Computed values

Task: estimate the r²SCAN+rVV10 result for BaPtSb (space group P-6m2, #187).
Answer: percentage of solar radiation absorbed by an opaque slab 51 %, width of the hyperbolic region 0.32 eV and interband ε_2 averaged over 800–2500 nm 10

Q: What does r²SCAN give for YSc2GaC (space group P4/mmm)?
A: The percentage of solar radiation absorbed by an opaque slab is 53 %, the light transmittance τ_v of a 10 nm layer is 20 %, the width of the hyperbolic region is 0.00 eV and the interband ε_2 averaged over 800–2500 nm is 16.

Task: estimate the r²SCAN+rVV10 result for Bi3TeS2 (space group P-3m1, #164).
Answer: percentage of solar radiation absorbed by an opaque slab 52 %, light transmittance τ_v of a 10 nm layer 19 %, width of the hyperbolic region 0.00 eV and interband ε_2 averaged over 800–2500 nm 7.5

Q: What does r²SCAN+rVV10 give for CsCuZrTeS2 (space group Cmcm, #63)?
A: The percentage of solar radiation absorbed by an opaque slab is 70 %, the light transmittance τ_v of a 10 nm layer is 48 %, the width of the hyperbolic region is 0.00 eV and the interband ε_2 averaged over 800–2500 nm is 1.3.

Task: estimate the r²SCAN result for Ba2ZnGe3 (space group P63/mmc).
Answer: percentage of solar radiation absorbed by an opaque slab 54 %, light transmittance τ_v of a 10 nm layer 31 %, width of the hyperbolic region 0.00 eV and interband ε_2 averaged over 800–2500 nm 13

Task: estimate the r²SCAN result for HfCr2Al4 (space group I4/mmm, #139).
Answer: percentage of solar radiation absorbed by an opaque slab 47 %, light transmittance τ_v of a 10 nm layer 23 %, width of the hyperbolic region 0.00 eV and interband ε_2 averaged over 800–2500 nm 33

Task: estimate the r²SCAN result for Ba2Pd6GaP (space group R-3m).
Answer: percentage of solar radiation absorbed by an opaque slab 48 %, light transmittance τ_v of a 10 nm layer 28 %, width of the hyperbolic region 0.00 eV and interband ε_2 averaged over 800–2500 nm 30

Q: What does r²SCAN+rVV10 give for ordered IrTeBr0.5Cl0.5 (space group Pmm2, #25)?
A: The percentage of solar radiation absorbed by an opaque slab is 58 %, the width of the hyperbolic region is 1.12 eV and the interband ε_2 averaged over 800–2500 nm is 21.

Q: What does r²SCAN give for BaIr2Ga2 (space group Fddd)?
A: The percentage of solar radiation absorbed by an opaque slab is 50 %, the light transmittance τ_v of a 10 nm layer is 27 %, the width of the hyperbolic region is 0.00 eV and the interband ε_2 averaged over 800–2500 nm is 30.

Q: What does r²SCAN give for MgPt2O6 (space group P-31m, #162)?
A: The percentage of solar radiation absorbed by an opaque slab is 73 %, the light transmittance τ_v of a 10 nm layer is 77 %, the width of the hyperbolic region is 0.08 eV and the interband ε_2 averaged over 800–2500 nm is 8.1.

Task: estimate the r²SCAN result for TaCoGa (space group P-62m).
Answer: percentage of solar radiation absorbed by an opaque slab 45 %, light transmittance τ_v of a 10 nm layer 14 %, width of the hyperbolic region 0.00 eV and interband ε_2 averaged over 800–2500 nm 20